- V9Cu15O32 in C2/m: r2SCAN meta-GGA density 5.27 g/cm3, E_hull (compound itself excluded from the hull) 27 meV atom⁻¹, crystal binding energy relative to isolated atoms 5.07 eV/atom, electronic DOS g(EF) 0.39 per eV per atom